Calculated properties

RhNi₂Sn in P4/mmm, No. 123; WC; magnetic moment 0.42 μB per formula unit
Li₂MgMo₆Se₈ in P1, No. 1; r²SCAN; total magnetic moment 0.00 μB per formula unit
Re₂S₄Cl₅ in P1, No. 1; HSE06@PBE (remark: another spin order may be lower); magnetic moment per formula unit 1.00 μB
RbTa₂Se₄ in C2/m, No. 12; r2SCAN+rVV10; magnetic moment per formula unit 0.00 μB
GdY₂Zn₆Al₆ in Fmmm, No. 69; HSE06 (remark: another spin order may be lower); magnetic moment per formula unit 7.14 μB
TaCrIrNi in Pmmm, No. 47; PBEsol+SOC; magnetic moment per formula unit 0.11 μB
MoRuZn in P4/mmm; r²SCAN; total spin moment 0.00 μB/formula unit
Sc₅GeSb₂ in Pnma, No. 62; r²SCAN; magnetic moment 1.35 μB/formula unit
GaSn₂Bi in Fm3̄m, No. 225; r2SCAN+rVV10; total magnetic moment 0.00 μB/formula unit
Ba₆Ca₃SiSb₂N₂ in P3̄m1, No. 164; r2SCAN+rVV10 (remark: the magnetic order is undecided); magnetic moment 0.93 μB per formula unit
Mn₉Si₂Ge in P3̄m1, No. 164; PBEsol (remark: another spin order may be lower); net magnetic moment 14.48 μB per formula unit
Mn₃TiO₂N₂ in Pmn2₁, No. 31; r2SCAN+rVV10; total magnetic moment 0.00 μB per formula unit
Fe₅CoGa₂ in Pbam, No. 55; r²SCAN; magnetic moment per formula unit 14.28 μB
Tb₆OsIr in P2₁/m, No. 11; r²SCAN (remark: 4f moments left out); magnetic moment per formula unit 0.00 μB
Fe₂PdNiB₂ in Cm, No. 8; PBEsol (remark: another spin order may be lower); total spin moment per formula unit 4.30 μB
Li₂MnF₄ in P1, No. 1; r²SCAN (remark: the magnetic order is undecided); net moment 2.50 μB/formula unit
Y₂CuGe₂O₈ in Cm, No. 8; r2SCAN+U; total magnetic moment 0.00 μB per formula unit
MoCl2 in P-1; r2SCAN+U+rVV10; total spin moment per formula unit 0.00 μB
CsCdAs in P6₃/mmc, No. 194; r²SCAN; total magnetic moment 0.00 μB per formula unit
Sr4Be2GeSi3O14 in Cm; r²SCAN; total spin moment 0.00 μB/formula unit
TiVNi₂Ga₂ in P6₃/mmc, No. 194; r²SCAN; total magnetic moment per formula unit 0.00 μB
K₃CuSi₄ in Ama2, No. 40; r²SCAN; magnetic moment 0.00 μB/formula unit
Ni2In-type MnPtGa; revPBE (remark: in its own antiferromagnetic order); total spin moment per formula unit 0.00 μB
KBa₁₅Fe₈S₃₂ in Cm, No. 8; r2SCAN+rVV10; total magnetic moment per formula unit 0.09 μB